Task: estimate the MS-PBEl result for WCu$_4$Al (Cmmm).
Answer: D(E) averaged from about 0.2 eV below to about 0.2 eV above E$_F$ 0.521 states/eV per atom

Task: estimate the WC result for SrPdCu$_4$ (F$\bar{4}$3m).
Answer: D(E) averaged from about 0.2 eV below to about 0.2 eV above E$_F$ 0.219 states/eV per atom